1. Al2Se3S2 (Cm), +2% uniaxial strain along [010], other dimensions held: PET-OMAD-S+D3(BJ) (machine-learned potential) energy relative to the unstrained cell 3.090 meV/atom, uniaxial stress, positive in tension 2.308 GPa
2. L21 Fe2MnSi, +1.5% biaxial strain parallel to (001): MS-B86bl (remark: doubtful: the reference from which the result counts may be unsound) energy relative to the unstrained cell -8.137 meV/atom
3. As2CdSn (P-4m2), -1.2% biaxial strain parallel to (001): DFT-PBEsol (remark: doubtful: two programs disagree under PBEsol) energy relative to the unstrained cell 1.845 meV/atom, mean in-plane stress, positive in tension -0.839 GPa
4. CaClO2Sb (P21/m), -2% biaxial strain parallel to (001): PBEsol+D3(BJ) energy relative to the unstrained cell 4.849 meV/atom, mean in-plane stress, positive in tension -2.055 GPa
5. AgCdY2 (P4/mmm), +1.2% biaxial strain parallel to (001): BLYP (remark: doubtful) energy relative to the unstrained cell 1.794 meV/atom
6. MgO3Si post-perovskite, [010]–[100] shear strain: +2.25%: DFT-PBEsol energy relative to the unstrained cell 0.978 meV/atom, shear stress 1.699 GPa
7. AgLiO4Sr2 (P4/mmm), uniaxially strained by -3% along [001]: rVV10 energy relative to the unstrained cell 6.339 meV/atom, uniaxial stress, positive in tension -4.820 GPa
8. Pt2Si2TiZr (P-4m2), -3% biaxial strain parallel to (001): PET-OMAD-S (machine-learned potential) energy relative to the unstrained cell 22.75 meV/atom, mean in-plane stress, positive in tension -7.104 GPa
9. PuGa2 (P6/mmm), +1.5% biaxial strain in the (11-20) plane: SevenNet-l3i5 (machine-learned potential) energy relative to the unstrained cell 4.693 meV/atom, mean in-plane stress, positive in tension 2.356 GPa
10. Ba2LaTaO6 (P21/c), +2.25% shear strain between [001] and [010]: DFT-PBEsol energy relative to the unstrained cell 0.948 meV/atom, shear stress 0.850 GPa
11. Pt8Rh (I4/mmm), uniaxially strained by -1.5% along [001]: GFN1-xTB (tight binding) energy relative to the unstrained cell 0.215 meV/atom, uniaxial stress, positive in tension -0.340 GPa
12. Au2S (Pn-3m), +1.6% uniaxial strain along [111]: DFT (r2SCAN) energy relative to the unstrained cell 0.325 meV/atom, uniaxial stress, positive in tension 0.270 GPa
13. Na2HgSnS2Te2 (Fmm2), +1% uniaxial strain along [001]: PET-MAD-S 1.6 (machine-learned potential) energy relative to the unstrained cell 0.215 meV/atom, uniaxial stress, positive in tension 0.219 GPa
14. Cu2CdSiSe4 (Pmn21), +2% uniaxial strain along [010]: DFT-PBEsol energy relative to the unstrained cell 1.841 meV/atom, uniaxial stress, positive in tension 1.359 GPa
15. BrCl2Li2Rb (Immm), uniaxially strained by +0.8% along [010]: DFT (LDA) energy relative to the unstrained cell 0.125 meV/atom, uniaxial stress, positive in tension 0.255 GPa
16. alpha-As2Te3 (C2/m), +3% uniaxial strain along [001]: r2SCAN+D3(BJ) energy relative to the unstrained cell 2.786 meV/atom, uniaxial stress, positive in tension 1.040 GPa
17. Al8Cu (I4/mmm), -1% biaxial strain parallel to (001): EAM (force field) energy relative to the unstrained cell 1.095 meV/atom, mean in-plane stress, positive in tension -1.210 GPa
18. Cu2KRb3Sb2 (Pm), uniaxially strained by -3.6% along [100]: DFT (r2SCAN) energy relative to the unstrained cell 1.470 meV/atom, uniaxial stress, positive in tension -0.356 GPa
19. B2 MnNi, uniaxially strained by -2% along [001]: hybrid DFT (HSE06) (remark: doubtful) energy relative to the unstrained cell 1.878 meV/atom
20. CuIr7 (Fm-3m), (001) in-plane biaxial strain of -3%, no out-of-plane cell relaxation: hybrid DFT (HSE06) energy relative to the unstrained cell 70.58 meV/atom, mean in-plane stress, positive in tension -29.36 GPa
21. CMgN2 (R-3m), -3% uniaxial deformation along [11-20], cell otherwise fixed: PET-MAD-S 1.6 (machine-learned potential) energy relative to the unstrained cell 4.550 meV/atom, uniaxial stress, positive in tension -4.662 GPa
22. AlSbSi (P3m1), +1.5% biaxial strain parallel to (11-20): DFT-PBEsol energy relative to the unstrained cell 4.434 meV/atom, mean in-plane stress, positive in tension 1.848 GPa
23. CaSe5Sn4 (R-3m), [0001]–[11-20] shear strain: +3.6%: BEEF-vdW energy relative to the unstrained cell 4.393 meV/atom, shear stress 1.359 GPa
24. GeSi3Sn2 (I-4m2), (001) in-plane biaxial strain of +3%, no out-of-plane cell relaxation: DFT-PBEsol energy relative to the unstrained cell 19.36 meV/atom, mean in-plane stress, positive in tension 3.908 GPa
25. BaIrRhSn2 (I-4m2), +1.2% biaxial strain parallel to (100): PET-OMAD-S (machine-learned potential) energy relative to the unstrained cell 2.475 meV/atom, mean in-plane stress, positive in tension 1.358 GPa
26. β-Li3Sb, +2% biaxial strain parallel to (001): SevenNet-0 (machine-learned potential) energy relative to the unstrained cell 1.212 meV/atom, mean in-plane stress, positive in tension 0.549 GPa
27. AlBN2 (P-4m2), uniaxially strained by -4.5% along [100]: DFT (r2SCAN) energy relative to the unstrained cell 31.62 meV/atom, uniaxial stress, positive in tension -28.81 GPa
28. BeSeTe4Zn4 (Imm2), +1.5% biaxial strain parallel to (100): DFT (r2SCAN) energy relative to the unstrained cell 3.978 meV/atom, mean in-plane stress, positive in tension 1.599 GPa
29. AlGaSb5Tl3 (Imm2), +1.6% biaxial strain parallel to (010): PET-OMat-S (machine-learned potential) energy relative to the unstrained cell 3.673 meV/atom, mean in-plane stress, positive in tension 1.035 GPa
30. BGaP2 (P-4m2), +2.4% biaxial strain parallel to (110): DFT (LDA) energy relative to the unstrained cell 12.28 meV/atom, mean in-plane stress, positive in tension 5.228 GPa
31. Cs2I6Po (Fm-3m), +3% biaxial strain parallel to (110): r2SCAN+D3(BJ) energy relative to the unstrained cell 5.901 meV/atom, mean in-plane stress, positive in tension 0.635 GPa
32. AlAs3Ga3Sb (R3m), [0001]–[1-100] shear strain: +3.6%: GFN1-xTB (tight binding) energy relative to the unstrained cell 0.384 meV/atom, shear stress 0.544 GPa